Simulation summary

compound & symmetry & theory & result \\
\hline
SiAs$_2$S$_5$ & P$\bar{1}$ & r²SCAN+rVV10 & cell volume V (64 atoms) 1533 Å³ \\
ZnO & F-43m & PBEsol+D3 & unit cell volume (Z = 4) 93.58 Å³ \\
ZnHgCd$_2$S$_4$ & P3m1 & PBE+D3(BJ) & unit cell volume 193.1 Å³; number of formula units Z 1 \\
ordered Sn$_{0.6}$Ge$_{0.4}$ & P4/mbm & revTPSS & volume of the conventional unit cell (10 atoms) 231.4 Å³ \\
HgMo6S8 & R-3 & r²SCAN & cell volume (hexagonal axes, 45 atoms) 841.1 Å³ \\
orthorhombic perovskite calcium zirconium trioxide & - & GGA-PBEsol & cell volume (20 atoms) 254.2 Å³ \\
LiAgAlBS4 & I-4 & r²SCAN & unit cell volume 291.4 Å³; number of atoms in the cell 16; volume per atom 18.21 Å³ \\
Cu3AsS4 & P-43m & GGA-PBEsol & conventional cell volume 142.8 Å³; number of atoms in the cell 8 \\
GaAl3N3As & P3m1 & WC & cell volume 106.1 Å³; number of formula units Z 1 \\
Al$_2$In$_2$AsSb$_3$ & Amm2 & LAK & unit cell volume 512.5 Å³; number of atoms in the cell 16 \\
TiAg$_2$Cs$_2$S$_4$ & P4$_2$/mcm & HSEsol & conventional cell volume (Z = 2) 486.4 Å³; volume per atom 27.02 Å³ \\
tungsten triselenide & Pm$\bar{3}$m & RPBE & conventional cell volume (Z = 1) 126.8 Å³ \\
B1 yttrium monoantimonide & - & r²SCAN & cell volume (8 atoms) 239.3 Å³; volume per atom 29.91 Å³ \\
GaZn$_2$AgBa & Imm2 & r²SCAN & unit cell volume (Z = 2) 226.1 Å³ \\
HoSmLi$_2$Te$_4$ & P2/m & r²SCAN+rVV10 & unit cell volume 229.4 Å³; number of atoms in the cell 8 \\
Zn$_3$La$_4$ & R$\bar{3}$ & PET-MAD-S 1.6 (machine-learned potential) & unit cell volume (hexagonal axes) 1138 Å³; number of formula units Z 6 \\